Simulation summary

Crystal  Symmetry  Case  Functional  Remark  Result
LiHgTiNbO6  #7  (10-1) surface plane  r2SCAN meta-GGA  -  specific surface energy 0.89 J/m2
CeCrB4  #55  -  r2SCAN meta-GGA  -  Ce 5d orbital occupancy per atom 2.4; centroid of the occupied Ce 5d PDOS (E_F = 0) -3.94 eV; Ce 4f orbital occupancy per atom 1.0; centroid of the occupied Ce 4f PDOS (E_F = 0) -1.27 eV; Cr 3d orbital occupancy per atom 4.9; centroid of the occupied Cr 3d PDOS (E_F = 0) -2.68 eV
Sc3Rh2Au  #123  -  r2SCAN meta-GGA  -  Im ε_inter at ħω = 3 eV 6.6; Im ε_inter at ħω = 5 eV 11
Hf2ZrAuN  P4/mmm  -  r2SCAN meta-GGA  -  Hf 5d orbital occupancy per atom 2.9; centroid of the occupied Hf 5d PDOS (E_F = 0) -2.76 eV; Zr 4d orbital occupancy per atom 2.9; centroid of the occupied Zr 4d PDOS (E_F = 0) -2.63 eV; Au 5d orbital occupancy per atom 9.5; centroid of the occupied Au 5d PDOS (E_F = 0) -5.19 eV
ScRu2Si2  #139  -  r2SCAN meta-GGA  -  G-modulus 72.1 GPa; Young's modulus 190 GPa; Poisson's ratio 0.32; density ρ 6.43 g/cm^3; K 174 GPa; A^U 0.51
Cd(CH4N2S)2(SCN)2·2H2O  P-1  -  r2SCAN+rVV10  -  nearest-neighbour O–H distance 0.98 Å; nearest-neighbour N–H distance 1.01 Å; nearest-neighbour C–N distance 1.17 Å; nearest-neighbour C–S distance 1.63 Å; nearest-neighbour Cd–N distance 2.35 Å
antiperovskite Ca3SnO  Pm-3m  -4.5% uniaxial strain along [111], other dimensions held  CHGNet 0.3.0 (machine-learned potential)  -  E(ε) − E(0) 13.87 meV per atom; stress along the uniaxial loading direction (positive for tension) -4.619 GPa
MnRh3Al4  #229  double counting: fixed, bands: r2scan, kelvin: 600  r2SCAN+DMFT at 600 K with a fixed double counting  -  share of the density of states projected onto magnetic ions at the poorer gap edge in dynamical mean-field theory (0 if there is no gap or a wide band sets it) 0.00 %
HgSn3SbAs  P21/m  -  r2SCAN+rVV10  -  D(E_F) 0.40 per eV per atom
BiNiO3 (bismuth nickelate)  #146  T = 300 K  r2SCAN+U  -  lattice thermal conductivity along the a axis 5.5 W/mK; b-direction phonon thermal conductivity k_ph 5.5 W/mK; lattice thermal conductivity κ_l in the c direction 4.9 W/mK
Sc3AsSe6  #12  -  r2SCAN+rVV10  -  enthalpy of formation -1.49 eV per atom
Nd2Fe15Al2  R-3m  -  r2SCAN meta-GGA  4f moments left out  magnetic moment 1.95 μ_B/atom
rhombohedral BaTiO3 (11-20) grown on orthorhombic InS (010)  -  -  r2SCAN+rVV10  -  work per unit area to separate the interface into two free surfaces 1.03 J/m2; shortest nearest-neighbour distance across the interface 2.13 Å; interface dipole -2.37 eV
Ge2SeS  #160  -  r2SCAN+rVV10  -  F_vib including zero-point energy at 50 K 28 meV per atom; F_vib including zero-point energy at 100 K 22 meV per atom; F_vib including zero-point energy at 200 K -2 meV per atom; F_vib including zero-point energy at 298 K -37 meV per atom; F_vib including zero-point energy at 600 K -187 meV per atom; F_vib including zero-point energy at 1000 K -444 meV per atom
CdHg2Zn3S6  #156  point defect Cd_i^0, supercell size: 48 atoms, reference: pure elements  DFT (PBEsol)  -  defect formation enthalpy ΔH_f 1.01 eV
SnPt4S10  #2  point defect In_Pt (site 2 of 2), 1-in-8 replacement  HSE06 hybrid DFT  -  calculated largest E_g near the Fermi energy 1.290 eV; calculated E_gap (HOMO-LUMO) 0.000 eV
Ba3LaHf2O9  #164  -  r2SCAN meta-GGA  -  mean net atomic charge of Ba from Bader analysis 1.59 e; mean net atomic charge of La from Bader analysis 2.08 e; mean net atomic charge of Hf from Bader analysis 2.67 e; mean net atomic charge of O from Bader analysis -1.36 e
BiAs3O6  #2  -  r2SCAN+rVV10  -  enthalpy of formation -1.34 eV per atom
B1 LaBi (100) grown on cubic ZnSe (110)  -  -  r2SCAN+rVV10  this method failed a lab check: work of separation  work per unit area to separate the interface into two free surfaces 0.44 J/m2
Sc4Co2RhGa  #166  -  r2SCAN meta-GGA  -  volume scaling exponent of the magnetic moment 1.20; K 104 GPa
RbCuPu2S4  #63  -  r2SCAN meta-GGA  -  maximum sphere-projected spin moment 4.71 μB
AuScSnTe3  #11  -  r2SCAN + SOC  The undoped crystal's own electrons and holes change the coefficient by 10 μV/K or more up to 10¹⁹ per cm³ at 600 K and up to 10²⁰ at 900 K, and the second set's often at heavier doping and lower temperature too. Those values hang on the gap, and on giving electrons and holes the same relaxation time. r2SCAN usually makes a gap too narrow. HSE06 gives these bands a gap of 0.54 eV  Seebeck coefficient S of the undoped material at 300 K along the principal axis of lowest conductivity 303 μV/K; Seebeck coefficient S of the undoped material at 600 K along the principal axis of lowest conductivity 79 μV/K; Seebeck coefficient S of the undoped material at 900 K along the principal axis of lowest conductivity 14 μV/K
GeTeSe glass (atomic ratio Ge:Te:Se = 6:34:60)  -  -  r2SCAN+rVV10  a learned potential made the glass; this method failed its lab check; its conductivities tend to be low  Allen–Feldman thermal conductivity κ_AF at T = 100 K 0.124 W/mK; Allen–Feldman thermal conductivity κ_AF at T = 150 K 0.129 W/mK; Allen–Feldman thermal conductivity κ_AF at T = 200 K 0.130 W/mK; Allen–Feldman thermal conductivity κ_AF at T = 250 K 0.131 W/mK; Allen–Feldman thermal conductivity κ_AF at T = 400 K 0.132 W/mK; Allen–Feldman thermal conductivity κ_AF at T = 500 K 0.132 W/mK
Mg2CdZnS4  #121  -  r2SCAN meta-GGA  -  density ρ 3.28 g/cm^3; signed distance to the hull of all other phases (positive above) 22 meV per atom; cohesive energy 3.49 eV per atom